Calculated properties

K4PaNb3O12 in Im-3m, no. 229 by DFT-r2SCAN => ηQ(Nb) 0.00, absolute value of the nuclear quadrupole coupling constant of niobium 74.3 MHz, highest Nb NQR frequency 12.4 MHz